Calculated properties

At the DFT-LDA level, CdZn2BiSb (P3m1) ((1,1) superlattice) shows a DOS within ~0.4 eV of EF of 0.328 states/eV per atom.

At the r2SCAN+rVV10 level, BaPb3O4 (P-62c) shows a bulk elastic modulus of 38 GPa.

According to HSE06 with spin–orbit coupling, p-type conduction in CoAsS (P213) has a Seebeck coefficient at 300 K and a carrier concentration of 1e+18 cm⁻³ of 552 uV/K, a Seebeck coefficient at 300 K and a carrier concentration of 1e+19 cm⁻³ of 356 uV/K, a Seebeck coefficient at 300 K and a carrier concentration of 1e+20 cm⁻³ of 181 uV/K and a Seebeck coefficient at 300 K and a carrier concentration of 1e+21 cm⁻³ of 66 uV/K.

At the r²SCAN level, Sr4Pt4Si (P42/n) shows an average interband dielectric loss factor ε″ over the 800–2500 nm band of 29.

At the r²SCAN level, D022 Mn3Ge shows a perceptual lightness L* of 77, a redness (a*) of 0.00, a b* of 4 and a CIELAB chroma C* of 4.

According to r2SCAN+rVV10, SrPbCdCl6 (P42nm) has a calculated minimum vertical gap between the valence and conduction bands of 4.20 eV and a bandgap calculated with spin–orbit coupling (SOC) of 3.63 eV.

According to r²SCAN, LiNd2S3 (C2/m) has an average volume per atom of 23 Å3/atom.

According to r²SCAN, the (101) surface of Hf5Si4 (P41212) has a surface energy per unit area of 2.0 J m⁻².

According to r²SCAN, Ga3AlP2As2 (Cmm2) (remark: without LO-TO splitting) has a top zone-centre optical mode of 421 cm⁻¹.

At the r²SCAN level, BiCuNpO6 (P-31c) shows an energy above the convex hull of 69 meV/atom, an E_coh per atom of 4.89 eV/atom, a mass per unit volume of 8.27 g/cc and a formation energy E_f calculated with spin–orbit coupling (SOC) of -1.801 eV/atom.

At the rVV10 level, cinnabar-type HgSe (P3221) (+3% (11-20) biaxial strain) shows a lowest Γ-point phonon frequency excluding acoustic modes (imaginary reported as negative) of 26.65 cm⁻¹.

At the r²SCAN level, Sc2MnFe5B2 (P4/mbm) shows a resistivity × MFP, worst axis of 27.9 ×10⁻¹⁶ Ω m² and a current spin polarization of 42 %.